DFT results

Compound & Symmetry & Theory & Result \\
\hline
YCo$_2$Zn$_{10}$ & Fmmm & r2SCAN & total magnetic moment per formula unit 2.96 μB \\
Ca$_2$Fe$_2$P$_2$N & C2/m & r2SCAN & net magnetic moment 0.00 μB per formula unit \\